Simulation summary

Bi4ZnMgCa2 [I-4m2] | r2SCAN+rVV10 | energy above hull (E_hull): 35 meV per atom | atomisation energy per atom: 2.82 eV/atom | density of states at the Fermi energy: 0.19 per eV per atom | unenhanced Sommerfeld coefficient γ: 3.60 mJ/(mol K²) | mass per unit volume: 7.39 g/cc | ΔH_f (incl. SOC): -0.539 eV/atom
Ni4U3Si4 [Immm] | r²SCAN | energy above hull (E_hull): 36 meV per atom | atomisation energy per atom: 5.48 eV/atom | density of states at the Fermi energy: 0.99 per eV per atom | unenhanced Sommerfeld coefficient γ: 25.6 mJ/(mol K²) | mass per unit volume: 9.65 g/cc | ΔH_f (incl. SOC): -0.621 eV/atom